First-principles data

When SbOF [C222] is calculated with PBE, the net moment m per formula unit is 0.00 μB.

We ran r²SCAN+rVV10 on trigonal LuHgAsTe [P3m1] and found that its net moment m per formula unit is 0.00 μB.

When monoclinic VPtS2Se2 [Pm] is calculated with HSE12s (remark: another spin order may be lower), the net moment m per formula unit is 1.42 μB.

When β-magnesium sulphate is calculated with r2SCAN, the net moment m per formula unit is 0.00 μB.